Task: estimate the r2SCAN+U result for CoMg2K3F9 [P-3m1, #164].
Answer: energy above hull 1 meV/atom and density 3.40 g/cm³

Q: What does r2SCAN give for RuTaAs [Pnma, #62]?
A: The volume is 15.2 Å³/atom.

Q: What does r2SCAN give for the (10-17) surface of HfCaSb2 [R-3m, #166]?
A: The work function is 3.54 eV.

Task: estimate the r2SCAN result for InRh4Ca2Sb3 [P-4m2, #115].
Answer: band centre from the Fermi level (filled shells, Sb 5s) -10.28 eV, electrons per atom (filled shells, Sb 5p) 3.5 and band centre from the Fermi level (filled shells, Sb 5p) -3.88 eV